## Lu3Ga5O12 in Ia-3d, interstitial H, in the growth that favours it most
r²SCAN with HSE06 band edges results
defect formation energy of the +1 charge state for E_F at the valence band edge: -1.90 eV
defect formation energy of the -1 charge state for E_F at the valence band edge: 6.71 eV

## Ag2O2Pd in No. 12
DFT-r2SCAN results
enthalpy of formation: -0.30 eV atom⁻¹

## NbPt2Ta in No. 12, +2.4% biaxial strain in the (001) plane, other dimensions held
DFT-PBEsol results
electronic density of states near the Fermi level (within about 0.2 eV): 0.860 states/eV per atom
strain energy: 33.15 meV atom⁻¹
average of the two in-plane principal stresses (tension taken as positive): 12.95 GPa

## CoCuNb in No. 194
DFT-r2SCAN results
D_calc: 9.041 g/cc
mean nearest-neighbour distance: 2.461 Å
a-axis lattice constant: 4.308 Å
cell length c: 4.923 Å
mean Cu-site bond distance (CN = 14): 2.730 Å